MACE-MPA-0 (machine-learned potential) predicts that Mn2YNbO6 (Cc) has a conventional cell volume (40 atoms) of 568.6 Å³ and a volume per atom of 14.21 Å³. r2SCAN meta-GGA predicts that B27 titanium monosilicide has a conventional cell volume of 118.0 Å³ and a number of formula units Z of 4. r2SCAN meta-GGA gives Zr<sub>2</sub>CoSi<sub>2</sub> (Immm) a conventional cell volume (10 atoms) of 158.0 Å³. r2SCAN meta-GGA gives CsNaCdO<sub>2</sub> (C2/m) a conventional cell volume (Z = 4) of 378.1 Å³. DFT (PBE) gives AgYO<sub>2</sub> (R-3m) a conventional cell volume (hexagonal axes) of 175.5 Å³, a number of atoms in the cell of 12 and a volume per atom of 14.62 Å³. r2SCAN meta-GGA gives rhombohedral barium titanium oxide a conventional cell volume (hexagonal axes, 15 atoms) of 195.4 Å³. HSE06 hybrid DFT predicts that post-perovskite MgGeO3 (Cmcm) has a conventional cell volume (Z = 4) of 181.1 Å³. GAM predicts that Sc<sub>2</sub>FeZn<sub>4</sub>Ge<sub>2</sub> (I4/mmm) has a conventional cell volume of 319.7 Å³, a number of formula units Z of 2 and a volume per atom of 17.76 Å³. optB88-vdW gives NiAs-type PtSn (P63/mmc) a conventional cell volume (Z = 2) of 83.60 Å³. DFT (PBEsol) gives Ca<sub>2</sub>PF (Pmmn) a conventional cell volume (Z = 2) of 165.7 Å³. HSE06 hybrid DFT gives Na<sub>3</sub>Li<sub>3</sub>Lu<sub>4</sub>O<sub>9</sub> (P2<sub>1</sub>/m) a conventional cell volume (38 atoms) of 468.2 Å³. DFT (PBEsol) predicts that Tl<sub>2</sub>MgF<sub>4</sub> (I4/mmm) has a conventional cell volume (Z = 2) of 225.7 Å³ and a volume per atom of 16.12 Å³. r²SCANh gives BeTiN<sub>2</sub> (Pna2<sub>1</sub>) a conventional cell volume of 153.4 Å³ and a number of formula units Z of 4. r²SCAN+U+rVV10 gives Mg<sub>2</sub>MnSnO<sub>6</sub> (P-31c) a conventional cell volume of 210.0 Å³, a number of formula units Z of 2 and a volume per atom of 10.50 Å³. r²SCAN+rVV10 gives In<sub>2</sub>AgAu<sub>3</sub>Sn<sub>3</sub> (P3m1) a conventional cell volume of 208.8 Å³ and a number of formula units Z of 1. PET-OMat-S (machine-learned potential) gives RuRh<sub>4</sub>Ni<sub>5</sub> (P3m1) a conventional cell volume (10 atoms) of 126.5 Å³.